{"compound": "NaCl-type CeN", "method": "BLYP", "conventional cell volume (8 atoms) [Å³]": 136.3}